Simulation summary

RbKPb₂O₃ (space group No. 155)
functional: a learned potential, harmonic, at constant volume, on a structure that the potential relaxed and DFT didn't
harmonic phonon heat capacity at 298 K calculated with a machine-learned potential: 157.5 J/(mol K)

RbK₂Cd₃Sb₃ (space group No. 189), element: K
functional: a learned potential, harmonic, at constant volume, on a structure that the potential relaxed and DFT didn't
harmonic phonon heat capacity at 298 K calculated with a machine-learned potential: 219.6 J/(mol K)

P4O7S (space group Pmc21)
functional: a learned potential, harmonic, at constant volume, on a structure that the potential relaxed and DFT didn't
harmonic phonon heat capacity at 298 K calculated with a machine-learned potential: 191 J/(mol K)

disodium tetrafluoroberyllate (Na₂BeF₄) (space group No. 15)
functional: a learned potential, harmonic, at constant volume, on a structure that the potential relaxed and DFT didn't
harmonic phonon heat capacity at 298 K calculated with a machine-learned potential: 137.9 J/(mol K)

CrB-type HfPt
functional: a learned potential, harmonic, at constant volume, on a structure that the potential relaxed and DFT didn't
harmonic phonon heat capacity at 298 K calculated with a machine-learned potential: 48.6 J/(mol K)

GdCo2NiB2 (space group Cmmm)
functional: a learned potential, harmonic, at constant volume, on a structure that the potential relaxed and DFT didn't
harmonic phonon heat capacity at 298 K calculated with a machine-learned potential: 124.8 J/(mol K)

Mg₂ZrBr₆ (space group No. 156)
functional: a learned potential, harmonic, at constant volume, on a structure that the potential relaxed and DFT didn't
harmonic phonon heat capacity at 298 K calculated with a machine-learned potential: 211.5 J/(mol K)

Na₄P₂O₇ (space group No. 19)
functional: PET-MAD, harmonic, at constant volume, on a structure that the potential relaxed and DFT didn't
harmonic phonon heat capacity at 298 K calculated with a machine-learned potential: 233 J/(mol K)
experiment: heat capacity = 60.7 cal/(mol K) (290 to 371 K)

CsCaInSe₃ (space group No. 63), element: Cs
functional: a learned potential, harmonic, at constant volume, on a structure that the potential relaxed and DFT didn't
harmonic phonon heat capacity at 298 K calculated with a machine-learned potential: 144.0 J/(mol K)

Ni₃CdZn₂ (space group No. 123)
functional: a learned potential, harmonic, at constant volume, on a structure that the potential relaxed and DFT didn't
harmonic phonon heat capacity at 298 K calculated with a machine-learned potential: 141.0 J/(mol K)

Sr6In4Pb (space group P4/mmm)
functional: a learned potential, harmonic, at constant volume, on a structure that the potential relaxed and DFT didn't
harmonic phonon heat capacity at 298 K calculated with a machine-learned potential: 271 J/(mol K)

Cs₂RbI₃ (space group No. 12)
functional: a learned potential, harmonic, at constant volume, on a structure that the potential relaxed and DFT didn't
harmonic phonon heat capacity at 298 K calculated with a machine-learned potential: 148.8 J/(mol K)